Calculated properties

L10 PdPt; DFT (PBE) (remark: doubtful: it includes the strain energy of another functional's geometry); ΔH_mix from the Fm3̄m end members Pd and Pt: -25.30 meV/atom